First-principles data

With r2SCAN+D3, we obtain for tetragonal Li2B4O7 (lithium tetraborate) (space group I41cd) a bulk modulus of 44 GPa.

Calculations on monoclinic InBiS (space group C2/m) with r2SCAN+rVV10 yield an E_hull of 50 meV atom⁻¹, a cohesive energy per atom of 3.18 eV atom⁻¹, a ρ of 6.59 g/cm^3 and a SOC-corrected formation energy of -0.410 eV atom⁻¹.

With PET-OMAD-S (machine-learned potential), we obtain for trigonal Ge2PbS3 (space group P-3m1) (remark: without LO-TO splitting) a top zone-centre optical mode of 243 1/cm.

With DFT-r2SCAN, we obtain for triclinic MoPa4Sr7F44 (space group P1) an E_form of -3.64 eV atom⁻¹.